Computed values

r²SCAN run on Sc3In on top of β-Ga2O3 (001) finished: interface energy = -4.51 J/m²